{"formula": "Br7INb3", "sg": "P3m1, trigonal", "xc": "HSE06 hybrid DFT", "calculated band gap [eV]": 1.15}
{"formula": "Al2AsGa4Sb5", "sg": "C2, monoclinic", "case": "(100) slab, 12.8 Å thick film", "xc": "r²SCAN+D3(BJ)-ATM", "surface electron affinity χ [eV]": 4.17}
{"formula": "trigonal ZrS2(0001)/tetragonal AgAlS2(110) interface", "xc": "r²SCAN+rVV10 with HSE06 band edges", "valence band offset (ZrS2 relative to AgAlS2) [eV]": -0.240, "conduction band offset (ZrS2 relative to AgAlS2) [eV]": -1.76}
{"formula": "Ag2AlAu8", "sg": "C2/m, monoclinic", "xc": "r2SCAN meta-GGA", "C44 [GPa]": 32.6, "C55 [GPa]": 14.5, "C66 [GPa]": 34.4, "C15 [GPa]": -5.7, "C25 [GPa]": -2.6, "C35 [GPa]": 10.7}